1. ordered In0.2Al0.8As0.6Sb0.4 (Imm2): r2SCAN lowest optical phonon at the zone centre (negative if imaginary) 52.84 cm⁻¹, mean linear thermal expansion coefficient at 300 K 4.220 10⁻⁶/K, mean Grüneisen parameter at 300 K 0.565, heat capacity at constant pressure at 300 K 45.40 J/(mol K), entropy at 298.15 K 63.88 J/(mol K)